## Lu2Ni12P7 (P-6)
r2SCAN results
total magnetic moment: 0.00 μB per formula unit